* CoPtAl2 (P21), +1.5% uniaxial deformation along [100], cell otherwise fixed: HSE06 density of states N(E) averaged over approximately EF ± 0.2 eV 0.168 states/eV per atom, spin polarisation in the vicinity of the Fermi level -43.22 %, largest on-site spin moment 1.555 Bohr magnetons
* Sc4Ir2Rh(0001) surface (R-3m), slab thickness = 14.6 Å: r²SCAN+D3(BJ)-ATM+SOC density of states N(E) averaged over approximately EF ± 0.2 eV 0.547 states/eV per atom